Calculated properties

Compound & Symmetry & Functional & Result \\
\hline
NiRhPdSn & I-4m2 & DFT-r2SCAN & volume of the conventional unit cell 118.0 Å³; number of formula units Z 2 \\
NaTl-type CdLi & Fd$\bar{3}$m & PET-OMAD-S (machine-learned potential) & volume of the conventional unit cell 287.5 Å³; number of atoms in the cell 16 \\
fluorite O$_{2}$U & - & vdW-DF3-opt2 & volume of the conventional unit cell 156.6 Å³; number of atoms in the cell 12 \\
CoFe$_{2}$Ir$_{7}$Ni$_{2}$ & Cmm2 & DFT-PBEsol & volume of the conventional unit cell 609.1 Å³; number of formula units Z 4 \\
Li2Sc2TiRu3O12 & P1 & SevenNet-l3i5 (machine-learned potential) & volume of the conventional unit cell (Z = 1) 207.8 Å³ \\
HfNb$_{4}$TaW$_{4}$Zr$_{2}$ & Pmm2 & MACE-MPA-0 (machine-learned potential) & volume of the conventional unit cell (12 atoms) 228.3 Å³ \\
Pb$_{3}$S$_{7}$Zn$_{4}$ & Cm & DFT-r2SCAN & volume of the conventional unit cell 696.9 Å³; number of formula units Z 2 \\
Co$_{4}$MoNbRu$_{2}$ & Cmmm & DFT-PBEsol & volume of the conventional unit cell 196.7 Å³; number of formula units Z 2 \\